When BaNdCuO5B (P4bm) is calculated with r2SCAN and HSE06, the frequency ω of the strongest infrared-active mode is 1250 cm-1, the intensity of the strongest IR band is 1570 km/mol, the infrared intensity sum is 7103 km/mol and the maximum polar-mode LO frequency ω_LO is 1329 cm-1. We ran r²SCAN on the (110) facet of Ti4Sr3BaO12 (I4mm) (outermost layer a half layer of O, subsurface Sr2Ti2O2, from the bulk band edges) and found that its surface electron affinity χ is 4.12 eV. We ran r²SCAN on Sn2Ag3Si3P6 (I-43m) and found that its specific heat at constant volume at 298 K is 0.367 kJ/(kg K). When MgFePdPt (Pmm2) is calculated with GGA-PBEsol, the density of electronic states g(E) within roughly 0.4 eV on either side of the Fermi level is 0.677 states/eV per atom, the electron spin polarization in an energy window around E_F is -60.83 %, the highest spin magnetic moment among all atomic sites is 3.061 Bohr magnetons and the energy difference ΔE with respect to the Pmmm ordered configuration is -2.293 meV atom⁻¹. When Pd2MgSi (Pnma) is calculated with r2SCAN+rVV10, the formation energy is -0.66 eV/atom. We ran LDA on Bi3SbSe2Te4 (Pm) and found that its 50th-percentile optical transition energy is 1.981 eV. We ran r²SCAN on the (110) surface of AuAl (P21/m) (ending in Al over Al and 2 Au) and found that its azimuthally averaged tensile surface stress is -0.1 N/m. When Cu3NiLa4 (Pm) is calculated with r²SCAN, the elastic modulus c44 is 9.2 GPa, the elastic modulus c55 is 7.1 GPa, the elastic modulus c66 is 13.9 GPa, the elastic modulus c15 is 1.5 GPa, the elastic modulus c25 is -2.1 GPa and the elastic modulus c35 is 1.4 GPa. We ran r²SCAN on Ga3PtRh2Sc3 (P-62m) and found that its density of electronic states at ε_F is 0.64 per eV per atom. When Bi3Au4Ca4As (Imm2) is calculated with BLYP, the density of electronic states g(E) within roughly 0.4 eV on either side of the Fermi level is 0.209 states/eV per atom. When Sr3As2O8 (R-3m) is calculated with r²SCAN, the mean net atomic charge of Sr from Bader analysis is 1.68 e, the mean net atomic charge of As from Bader analysis is 2.80 e and the mean net atomic charge of O from Bader analysis is -1.33 e. When BaGe7P12 (R-3) is calculated with HSE06 with spin–orbit coupling, the S_a (undoped, 900 K) is 213 uV/K and the intrinsic c-axis thermopower at 900 K is 37 uV/K. Measurements on WO3 (P-1) find a cohesive energy of 6.3084 eV per atom (triclinic, 0 K), a density of 7.16 g/cm³ (triclinic) and a formation enthalpy of -843 kJ/mol (triclinic). When delta-WO3 is calculated with r²SCAN, the distance to the convex hull is 0.0 meV atom⁻¹, the cohesive energy E_c is 6.44 eV/atom, the mass per unit volume is 7.19 g/cc and the formation energy with SOC is -2.298 eV/atom. We ran r²SCAN on the neutral v_O defect in GdSr2O4 (Pbam) (Wyckoff position 4g (0.23, 0.05, 0), O-rich limit) and found that its unrelaxed formation energy E_f is 2.57 eV and its ΔM_tot is 2 Bohr magnetons. When GeVB2O6 (R-3) is calculated with r2SCAN with spin–orbit coupling, the V orbital moment for magnetization along the b axis is -0.027 Bohr magnetons. When Ga2InAu2 (P6_3/mmc) (+3% [0001] uniaxial strain, lateral dimensions fixed) is calculated with r²SCAN, the mean nearest-neighbour distance is 2.688 Å, the minimum first-shell distance around Au is 2.642 Å and the distance from gold to the furthest atom in its first coordination sphere is 3.039 Å. When AmBa2B6O12 (R-3) is calculated with r²SCAN, the formation energy is -2.85 eV/atom. We ran r²SCAN on OsSe2 (Pa-3) and found that its ratio of bulk modulus to shear modulus is 1.45, its longitudinal speed of sound is 5.51 km s⁻¹, its shear wave velocity is 3.30 km s⁻¹, its average sound velocity is 3.66 km s⁻¹, its Debye characteristic temperature is 417 K and its theoretical minimum κ_L is 0.99 W/m·K. When the orthorhombic ZrGe2 (010)/orthorhombic Bi2TeO5 (100) interface is calculated with r2SCAN+rVV10 (remark: this method failed a lab check: work of separation), the interfacial work of separation is 1.22 J/m2. We ran GGA-PBEsol on Al3Ga2P3As2 (Imm2) (at 1 GPa) and found that its lowest zone-centre optic mode frequency (negative when imaginary) is 77.18 cm-1, its mean clamped-ion dielectric constant is 9.735 and its direction-averaged n(0) is 3.120. When CH6N6O (P2_1/c) is calculated with r2SCAN+rVV10, the m_e* along b is 2.8 m₀ and the m_e*[001] is 16 m₀. We ran HSE06 with spin–orbit coupling on holes in VSr2N3 (Cmce) and found that its Seebeck coefficient at room temperature and a carrier concentration of 1e+18 cm⁻³ is 593 uV/K, its Seebeck coefficient at room temperature and a carrier concentration of 1e+19 cm⁻³ is 396 uV/K, its Seebeck coefficient at room temperature and a carrier concentration of 1e+20 cm⁻³ is 205 uV/K and its Seebeck coefficient at room temperature and a carrier concentration of 1e+21 cm⁻³ is 46 uV/K. We ran r2SCAN+U on NpCeNa2Br8 (P-1) and found that its distance to the convex hull is 41 meV atom⁻¹ and its mass per unit volume is 4.21 g/cc. We ran r2SCAN shifted to the HSE06 gap on Ba2BiV2O7(PO4) (P21/c) and found that its direct-transition absorption onset at α = 1 × 10⁴ cm⁻¹ is 4.62 eV, its theoretical blueshift of the absorption onset from the bandgap is 0.07 eV, its direct-transition absorption onset at α = 10 × 10⁴ cm⁻¹ is 4.74 eV, its direct contribution to the absorption coefficient at 589 nm is 0.00 per μm and its ideal solar cell efficiency for a 0.5 μm thick absorber with direct absorption only is 0.0 %. When the tetragonal AgInSe2 (101)/rhombohedral MgPdF6 (01-12) interface is calculated with r2SCAN+rVV10, the interfacial work of separation is 0.599 J/m2, the shortest nearest-neighbour distance across the interface is 2.04 Å and the interface dipole barrier is -1.96 eV. When the (01-1) facet of Tl2Te3O7 (P-1) is calculated with r²SCAN, the surface energy σ is 0.17 J/m2. We ran r²SCAN on Ti2Lu2O7 (C2/m) and found that its averaged Lu self-IFC is 254 N/m, its averaged Ti self-IFC is 504 N/m and its averaged O self-IFC is 217 N/m. When the (001) facet of BS2 (P2_1/c) (outermost layer BS2, subsurface BS2) is calculated with r2SCAN+rVV10, the vertical relaxation of surface sulfur (negative towards the centre of the slab) is 0.04 Å and the vertical relaxation of surface boron (negative towards the centre of the slab) is 0.04 Å. We ran r²SCAN on Pt9Co2Mn (P4/mmm) and found that its product of resistivity and electron mean free path along the least favourable axis is 10.3 ×10⁻¹⁶ Ω m² and its degree of transport spin polarisation is 16 %. We ran r²SCAN on IrMnTiGe (F-43m) (absolute temperature 600 K) and found that its κ_L is 6.0 W/m·K, its κ_lat without phonon-isotope scattering is 6.1 W/m·K, its lattice thermal conductivity including grain-boundary scattering (100 nm grains) is 4.6 W/m·K, its lattice contribution to the thermal diffusivity is 2.0 mm²/s, its heat capacity at constant volume (C_v) is 3.04 MJ/(m³ K) and its heat-capacity-weighted anharmonic phonon linewidth as a percentage of frequency is 1.1. We ran r²SCAN on TiSrGeO5 (P2_1/c) and found that its bulk modulus is 115 GPa. When AgH2OCl (Pmma) is calculated with MACE-MPA-0+D3(BJ) (machine-learned potential), the average volume per atom is 14.0 Å³/atom.